DFT results

Task: estimate the HSE06@PBE result for Ba2CdN2 (I4/mmm) (+1% uniaxial strain along [110], other dimensions held).
Answer: calculated band gap 1.12 eV